According to r2SCAN, Cs3 F7 Tc1 (space group P4/mbm) has an other spins edge below the valence band top of 0.66 eV and an other spins edge above the conduction band bottom of 1.47 eV.

At the r2SCAN with HSE06 band edges level, Sr vacancy in Sr2MgMoO6 (space group I4/m) (in the growth that favours it most) shows a formation energy with Fermi level at valence band top (charge +2) of 2.32 eV, a formation energy with Fermi level at valence band top (charge +1) of 3.18 eV, a formation energy with Fermi level at valence band top (charge -1) of 5.00 eV and a formation energy with Fermi level at valence band top (charge -2) of 6.06 eV.

According to r2SCAN+rVV10 with HSE06 band edges, orthorhombic CsPbBr3 (010) with a cubic CdS (110) overlayer, coincidence cell 2 has a valence offset (film less substrate) of -0.762 eV and a conduction offset (film less substrate) of -0.319 eV.

At the r2SCAN level, Ag1 Ni4 Sb1 Sn2 (space group I4/mmm) shows a density of states within about 0.2 eV of the Fermi level of 0.638 states/eV per atom.